crystal & space group & method & result \\
\hline
tetragonal Co-Rh-Cu-Ga compound CoRh4CuGa2 & P4/mmm, no. 123 & r2SCAN & imaginary part of the interband dielectric function at 3 eV 15; imaginary part of the interband dielectric function at 5 eV 5.9 \\
orthorhombic ordered NbAs0.5P0.5 & Imm2, no. 44 & r2SCAN & imaginary part of the interband dielectric function at 0.5 eV 36; imaginary part of the interband dielectric function at 0.75 eV 33; imaginary part of the interband dielectric function at 1 eV 29; imaginary part of the interband dielectric function at 1.25 eV 21; imaginary part of the interband dielectric function at 1.5 eV 22; imaginary part of the interband dielectric function at 2 eV 23 \\
MoCrRuPt & Pmmm & r2SCAN & imaginary part of the interband dielectric function at 3 eV 28; imaginary part of the interband dielectric function at 5 eV 8.1 \\
monoclinic Hf-Ti-Nb compound HfTiNb & C2/m, no. 12 & r2SCAN & imaginary part of the interband dielectric function at 0.5 eV 108; imaginary part of the interband dielectric function at 0.75 eV 73; imaginary part of the interband dielectric function at 1 eV 51; imaginary part of the interband dielectric function at 1.25 eV 35; imaginary part of the interband dielectric function at 1.5 eV 26; imaginary part of the interband dielectric function at 2 eV 18 \\
orthorhombic Rh3SbTe & Pmc2_1, no. 26 & r2SCAN & imaginary part of the interband dielectric function at 0.5 eV 37; imaginary part of the interband dielectric function at 0.75 eV 27; imaginary part of the interband dielectric function at 1 eV 35; imaginary part of the interband dielectric function at 1.25 eV 30; imaginary part of the interband dielectric function at 1.5 eV 26; imaginary part of the interband dielectric function at 2 eV 24 \\
Ca2Rh4InAs3 & P-4m2 & r2SCAN & imaginary part of the interband dielectric function at 0.5 eV 57; imaginary part of the interband dielectric function at 0.75 eV 57; imaginary part of the interband dielectric function at 1 eV 37; imaginary part of the interband dielectric function at 1.25 eV 29; imaginary part of the interband dielectric function at 1.5 eV 20; imaginary part of the interband dielectric function at 2 eV 14 \\
cubic hafnium ruthenium boride (HfRu3B) & Pm-3m, no. 221 & r2SCAN & imaginary part of the interband dielectric function at 3 eV 32; imaginary part of the interband dielectric function at 5 eV 13 \\
orthorhombic Y-Mg-Al compound YMgAl3 & Cmcm, no. 63 & r2SCAN & imaginary part of the interband dielectric function at 0.5 eV 70; imaginary part of the interband dielectric function at 0.75 eV 60; imaginary part of the interband dielectric function at 1 eV 38; imaginary part of the interband dielectric function at 1.25 eV 33; imaginary part of the interband dielectric function at 1.5 eV 33; imaginary part of the interband dielectric function at 2 eV 28 \\
monoclinic Co-Ni-Sn compound CoNi2Sn4 & C2/m, no. 12 & r2SCAN & imaginary part of the interband dielectric function at 0.5 eV 48; imaginary part of the interband dielectric function at 0.75 eV 26; imaginary part of the interband dielectric function at 1 eV 24; imaginary part of the interband dielectric function at 1.25 eV 25; imaginary part of the interband dielectric function at 1.5 eV 22; imaginary part of the interband dielectric function at 2 eV 20 \\
tetragonal Sr-Mg-Rh compound SrMgRh & P4/nmm, no. 129 & r2SCAN & imaginary part of the interband dielectric function at 0.5 eV 27; imaginary part of the interband dielectric function at 0.75 eV 38; imaginary part of the interband dielectric function at 1 eV 34; imaginary part of the interband dielectric function at 1.25 eV 24; imaginary part of the interband dielectric function at 1.5 eV 20; imaginary part of the interband dielectric function at 2 eV 16 \\
orthorhombic Mg-Ag-Ga compound Mg6AgGa5 & Cmmm, no. 65 & r2SCAN & imaginary part of the interband dielectric function at 3 eV 10; imaginary part of the interband dielectric function at 5 eV 2.3 \\
tetragonal Sr-Pd-Zn-Al compound SrPd2ZnAl & I-4m2, no. 119 & r2SCAN & imaginary part of the interband dielectric function at 3 eV 6.6; imaginary part of the interband dielectric function at 5 eV 3.3 \\
monoclinic platinum boride (Pt2B) & P2_1/c, no. 14 & r2SCAN & imaginary part of the interband dielectric function at 3 eV 11; imaginary part of the interband dielectric function at 5 eV 9.2 \\
Sc5Ni2Si & I4/mcm & r2SCAN & imaginary part of the interband dielectric function at 3 eV 14; imaginary part of the interband dielectric function at 5 eV 6.8 \\
tetragonal Mn3GeN & I4/mcm, no. 140 & r2SCAN & imaginary part of the interband dielectric function at 0.5 eV 57; imaginary part of the interband dielectric function at 0.75 eV 31; imaginary part of the interband dielectric function at 1 eV 30; imaginary part of the interband dielectric function at 1.25 eV 22; imaginary part of the interband dielectric function at 1.5 eV 24; imaginary part of the interband dielectric function at 2 eV 18 \\
hexagonal Pd-In compound Pd3In2 & P6_3/mmc, no. 194 & r2SCAN & imaginary part of the interband dielectric function at 0.5 eV 119; imaginary part of the interband dielectric function at 0.75 eV 53; imaginary part of the interband dielectric function at 1 eV 38; imaginary part of the interband dielectric function at 1.25 eV 41; imaginary part of the interband dielectric function at 1.5 eV 34; imaginary part of the interband dielectric function at 2 eV 19 \\
orthorhombic Ca-Mg-Cu compound Ca5MgCu2 & Immm, no. 71 & r2SCAN & imaginary part of the interband dielectric function at 0.5 eV 110; imaginary part of the interband dielectric function at 0.75 eV 48; imaginary part of the interband dielectric function at 1 eV 29; imaginary part of the interband dielectric function at 1.25 eV 21; imaginary part of the interband dielectric function at 1.5 eV 12; imaginary part of the interband dielectric function at 2 eV 6.5 \\
tetragonal zirconium platinum antimonide (ZrPt9Sb2) & P4/mmm, no. 123 & r2SCAN & imaginary part of the interband dielectric function at 3 eV 20; imaginary part of the interband dielectric function at 5 eV 10 \\
triclinic Ta-Nb-Au compound Ta3Nb2Au2 & P-1, no. 2 & r2SCAN & imaginary part of the interband dielectric function at 3 eV 16; imaginary part of the interband dielectric function at 5 eV 11 \\
orthorhombic Mn-Ni-Pt compound MnNi4Pt & Cmmm, no. 65 & r2SCAN & imaginary part of the interband dielectric function at 0.5 eV 55; imaginary part of the interband dielectric function at 0.75 eV 43; imaginary part of the interband dielectric function at 1 eV 37; imaginary part of the interband dielectric function at 1.25 eV 38; imaginary part of the interband dielectric function at 1.5 eV 31; imaginary part of the interband dielectric function at 2 eV 25 \\
YPdIn & P-62m & r2SCAN & imaginary part of the interband dielectric function at 3 eV 11; imaginary part of the interband dielectric function at 5 eV 6.8 \\
tetragonal Y-Sc-Cu compound YScCu2 & P4/mmm, no. 123 & r2SCAN & imaginary part of the interband dielectric function at 0.5 eV 82; imaginary part of the interband dielectric function at 0.75 eV 59; imaginary part of the interband dielectric function at 1 eV 24; imaginary part of the interband dielectric function at 1.25 eV 11; imaginary part of the interband dielectric function at 1.5 eV 6.5; imaginary part of the interband dielectric function at 2 eV 7.8 \\
TaMnFeCo & F-43m & r2SCAN & imaginary part of the interband dielectric function at 0.5 eV 36; imaginary part of the interband dielectric function at 0.75 eV 30; imaginary part of the interband dielectric function at 1 eV 18; imaginary part of the interband dielectric function at 1.25 eV 29; imaginary part of the interband dielectric function at 1.5 eV 31; imaginary part of the interband dielectric function at 2 eV 26 \\
Th3AuC & Cmcm & r2SCAN & imaginary part of the interband dielectric function at 3 eV 11; imaginary part of the interband dielectric function at 5 eV 5.7 \\
monoclinic MoGeAs & C2/m, no. 12 & r2SCAN & imaginary part of the interband dielectric function at 0.5 eV 22; imaginary part of the interband dielectric function at 0.75 eV 18; imaginary part of the interband dielectric function at 1 eV 15; imaginary part of the interband dielectric function at 1.25 eV 18; imaginary part of the interband dielectric function at 1.5 eV 17; imaginary part of the interband dielectric function at 2 eV 15 \\
tetragonal scandium indium germanide (Sc5InGe2) & I4/mcm, no. 140 & r2SCAN & imaginary part of the interband dielectric function at 0.5 eV 57; imaginary part of the interband dielectric function at 0.75 eV 32; imaginary part of the interband dielectric function at 1 eV 39; imaginary part of the interband dielectric function at 1.25 eV 29; imaginary part of the interband dielectric function at 1.5 eV 20; imaginary part of the interband dielectric function at 2 eV 12 \\
tetragonal palladium gallium arsenide (Pd7GaAs2) & I4/mmm, no. 139 & r2SCAN & imaginary part of the interband dielectric function at 3 eV 11; imaginary part of the interband dielectric function at 5 eV 6.2 \\
orthorhombic W-Ni-Rh compound WNiRh & Imm2, no. 44 & r2SCAN & imaginary part of the interband dielectric function at 3 eV 27; imaginary part of the interband dielectric function at 5 eV 11 \\
rhombohedral Sc-Au-Zn compound Sc3AuZn8 & R3m, no. 160 & r2SCAN & imaginary part of the interband dielectric function at 0.5 eV 98; imaginary part of the interband dielectric function at 0.75 eV 69; imaginary part of the interband dielectric function at 1 eV 52; imaginary part of the interband dielectric function at 1.25 eV 37; imaginary part of the interband dielectric function at 1.5 eV 28; imaginary part of the interband dielectric function at 2 eV 19 \\
cubic Ti-V-W compound Ti2VW & F-43m, no. 216 & r2SCAN & imaginary part of the interband dielectric function at 0.5 eV 32; imaginary part of the interband dielectric function at 0.75 eV 18; imaginary part of the interband dielectric function at 1 eV 36; imaginary part of the interband dielectric function at 1.25 eV 31; imaginary part of the interband dielectric function at 1.5 eV 26; imaginary part of the interband dielectric function at 2 eV 18 \\
tetragonal lanthanum iridium zinc antimonide (La2Ir4ZnSb3) & P-4m2, no. 115 & r2SCAN & imaginary part of the interband dielectric function at 0.5 eV 35; imaginary part of the interband dielectric function at 0.75 eV 31; imaginary part of the interband dielectric function at 1 eV 24; imaginary part of the interband dielectric function at 1.25 eV 23; imaginary part of the interband dielectric function at 1.5 eV 21; imaginary part of the interband dielectric function at 2 eV 16 \\
BaMg6Cd2 & P4/mmm & r2SCAN & imaginary part of the interband dielectric function at 0.5 eV 79; imaginary part of the interband dielectric function at 0.75 eV 45; imaginary part of the interband dielectric function at 1 eV 45; imaginary part of the interband dielectric function at 1.25 eV 47; imaginary part of the interband dielectric function at 1.5 eV 25; imaginary part of the interband dielectric function at 2 eV 14 \\